First-principles data

At the r²SCAN+U level, Na₂MnCl₄ (Pbam, No. 55) shows a heat capacity C_v at 50 K of 56.7 J/(mol K), a heat capacity C_v at 100 K of 119.7 J/(mol K), a heat capacity C_v at 200 K of 157.5 J/(mol K), a heat capacity C_v at 298 K of 166.6 J/(mol K), a heat capacity C_v at 600 K of 172.2 J/(mol K) and a heat capacity C_v at 1000 K of 173.6 J/(mol K). According to r²SCAN+U, Cs₂UBr₆ (Fm3̄m, No. 225) has a heat capacity C_v at 50 K of 153.9 J/(mol K), a heat capacity C_v at 100 K of 196.2 J/(mol K), a heat capacity C_v at 200 K of 216.0 J/(mol K), a heat capacity C_v at 298 K of 220.5 J/(mol K), a heat capacity C_v at 600 K of 223.2 J/(mol K) and a heat capacity C_v at 1000 K of 224.1 J/(mol K). According to r2SCAN, ScPd (Pm-3m) has a heat capacity C_v at 50 K of 21.2 J/(mol K), a heat capacity C_v at 100 K of 36.4 J/(mol K), a heat capacity C_v at 200 K of 45.6 J/(mol K), a heat capacity C_v at 298 K of 47.8 J/(mol K), a heat capacity C_v at 600 K of 49.4 J/(mol K) and a heat capacity C_v at 1000 K of 49.6 J/(mol K). According to r2SCAN, tetragonal spinel LiZnNbO4 (P4322) has a heat capacity C_v at 50 K of 17.5 J/(mol K), a heat capacity C_v at 100 K of 52.5 J/(mol K), a heat capacity C_v at 200 K of 105.0 J/(mol K), a heat capacity C_v at 298 K of 133.0 J/(mol K), a heat capacity C_v at 600 K of 161.7 J/(mol K) and a heat capacity C_v at 1000 K of 169.4 J/(mol K).